We ran r2SCANh on Ag2CdZn3Ga2S8 (P1, #1) and found that its net magnetic moment is 0.00 μB per formula unit.
When Mg5CBi2 (P-3m1) is calculated with r2SCAN+rVV10, the total spin moment is 0.00 μB per formula unit.
When Co2Al3 (I4/mmm, #139) is calculated with r²SCAN (remark: other calculations of this phase find no net moment), the net magnetic moment is 1.16 μB per formula unit.
We ran r²SCAN on ZnTiN2 (P4/nmm, #129) and found that its magnetic moment per formula unit is 0.00 μB.
We ran LDA on CoNiCu (P4mm, #99) (remark: another spin order may be lower) and found that its net magnetic moment is 2.07 μB per formula unit.
We ran r2SCAN+U on ilmenite-type ZnMnO3 and found that its total spin moment is 3.0 μB per formula unit.
When defect chalcopyrite CdGa2Se4 is calculated with r2SCAN+rVV10, the magnetic moment per formula unit is 0.00 μB.
When MgRuTeO6 (P42nm, #102) is calculated with r²SCAN, the net moment per formula unit is 0.00 μB.
We ran r²SCAN on SrAuF6 (P-1, #2) and found that its magnetic moment is 0.00 μB/formula unit.
When CeSn3 (Pm-3m) is calculated with r2SCANh (remark: in its own antiferromagnetic order), the total spin moment is 0.00 μB per formula unit.
When AcGaNpO6 (P312, #149) is calculated with r²SCAN, the magnetic moment is 1.00 μB per formula unit.
We ran r²SCAN on BaFe2Al9 (P6/mmm) and found that its total spin moment per formula unit is 0.00 μB.
When HfNb4O8 (Cmce) is calculated with r²SCAN, the total magnetic moment is 0.00 μB/formula unit.
When Ba3GeSe (Cmcm, #63) is calculated with r2SCAN+rVV10, the net magnetic moment is 0.00 μB/formula unit.
When LuOs2As2 (I4/mmm) is calculated with r2SCAN+rVV10, the magnetic moment is 0.00 μB per formula unit.
We ran r²SCAN on Rb3Sc3Po2Se4 (C2/m, #12) and found that its total spin moment is 0.00 μB per formula unit.
We ran r2SCAN+D3 on cubic FeGe (remark: in its own antiferromagnetic order) and found that its net magnetic moment per formula unit is 0.00 μB.
When U2Rh2In (P4/mbm, #127) is calculated with r²SCAN (remark: other calculations of this phase find no net moment), the magnetic moment is 4.29 μB/formula unit.
We ran r²SCAN on Al5C3N (P63/mmc, #194) and found that its total magnetic moment is 0.00 μB/formula unit.
We ran r²SCAN on Al7CrO12 (R-3, #148) and found that its total magnetic moment is 0.00 μB/formula unit.
When CoNi2AuIn2 (P-4m2, #115) is calculated with LDA (remark: not the ground state), the net moment is 1.30 μB/formula unit.
We ran HSEsol on LaSeI (R-3m, #166) and found that its net moment is 0.00 μB per formula unit.
When CrN (Imm2) is calculated with r²SCAN, the magnetic moment per formula unit is 0.3 μB.
When Hf7Ta(P2O7)8 (P1) is calculated with r²SCAN (remark: the magnetic order is undecided), the net moment is 1.00 μB per formula unit.
When LiInSn4 (P4/mmm) is calculated with r²SCAN, the net moment per formula unit is 0.00 μB.
We ran r2SCAN+U on LaMoO4 (Cmcm) and found that its magnetic moment per formula unit is 0.00 μB.
When FeRu2RhAl5 (Cmcm) is calculated with r²SCAN, the magnetic moment per formula unit is 0.00 μB.
When RuCo3Ni3 (R3m, #160) is calculated with mTASK (remark: another spin order may be lower), the magnetic moment per formula unit is 8.99 μB.
When Zn2SnAs2Te (P3m1, #156) is calculated with r2SCAN+rVV10, the total magnetic moment is 0.00 μB per formula unit.
We ran r²SCAN on GdPdZn (P-62m, #189) (remark: the magnetic order is undecided) and found that its net magnetic moment is 0.00 μB per formula unit.
We ran r²SCAN on Ca26PoS27 (I4/mmm) and found that its total magnetic moment per formula unit is 0.00 μB.
When ThVN3 (Pm-3m, #221) is calculated with r²SCAN, the magnetic moment per formula unit is 0.00 μB.